According to DFT-r2SCAN, Ta4Pd (Fmmm, no. 69) has an energy above the ground-state hull of 44 meV atom⁻¹, a crystal binding energy relative to isolated atoms of 7.31 eV atom⁻¹, a total density of states (TDOS) at E_F of 0.95 per eV per atom, a Sommerfeld constant without mass enhancement of 11.25 mJ/(mol K²), a mass per unit volume of 15.91 g/cc and a DFT+SOC formation energy of -0.121 eV atom⁻¹. According to DFT-r2SCAN, Ca3Ag2InAl6 (R-3m, no. 166) has an energy above the ground-state hull of 30 meV atom⁻¹, a crystal binding energy relative to isolated atoms of 3.33 eV atom⁻¹, a total density of states (TDOS) at E_F of 0.38 per eV per atom, a Sommerfeld constant without mass enhancement of 10.8 mJ/(mol K²) and a mass per unit volume of 4.07 g/cc.